formula  space group  system  theory  remark  top zone-centre optical mode [1/cm]
Sr2Sc3InO8  Cm, no. 8  +2.25% equibiaxial strain in (100), other strain components zero  HSE06  without LO-TO splitting  621
Cd2GeSe4  I-4, no. 82  -  HSE06  without LO-TO splitting  288